Computed values

According to DFT-r2SCAN, SiTe₂ [P2₁/c, #14] has a unit cell volume of 431.8 Å³, a number of atoms in the cell of 12 and a volume per atom of 35.98 Å³. At the r2SCAN+rVV10 level, ErO₆SeY [Cc, #9] shows a conventional cell volume (36 atoms) of 458.3 Å³. According to DFT-r2SCAN, CsKAgSb [P21/m] has a volume of the conventional unit cell of 304.2 Å³ and a number of formula units Z of 2. At the DFT-r2SCAN level, C₅Mo₂Ta₂W [P3m1, #156] shows a volume of the unit cell (10 atoms) of 108.0 Å³ and a volume per atom of 10.80 Å³.